First-principles data

With r²SCAN, we obtain for CaHfRh in P4/nmm a states at the Fermi level of 0.98 per eV per atom.

Calculations on the (001) surface of Sr2Ga2S5 in Pbca (ending in Sr over S) with r²SCAN yield an outer atoms move out from slab middle (Sr) of -0.40 Å.

Calculations on Sc2MgRh4Ga in P4/mmm with r²SCAN yield a states at the Fermi level per eV per atom of its element (Sc 3d) of 0.30, a states at the Fermi level per eV per atom of its element (Rh 4d) of 0.22, a states at the Fermi level per eV per atom of its element (Ga 4s) of 0.031 and a states at the Fermi level per eV per atom of its element (Ga 4p) of 0.29.

Calculations on Mn6C2O in Cmmm with PBEsol yield a net magnetic moment of 1.4 μB per atom.

With r²SCAN, we obtain for ZrNi2Zn3 in P6/mmm a bulk modulus of 148 GPa.

With r²SCAN, we obtain for ZrTiAu2Ge4 in P4mm an absorption of a small sphere in water (400 to 700 nm) of 12 μm²/μm³ and an absorption of a small sphere in water (700 to 1350 nm) of 3.6 μm²/μm³.

Calculations on ZnInMoO4 in Imma (600 K) with r2SCAN+U yield a frequency below which heat is carried (50%) of 55 cm-1 and a frequency below which heat is carried (90%) of 140 cm-1.

Calculations on Sc2ZrGa4 in Immm with r²SCAN yield a resistivity times mean free path along worst axis of 47.9 ×10⁻¹⁶ Ω m².